Simulation summary

- cubic Ti<sub>3</sub>ZrN<sub>4</sub> (Pm-3m, #221): DFT (r2SCAN) cell volume 81.92 Å³, number of formula units Z 1, volume per atom 10.24 Å³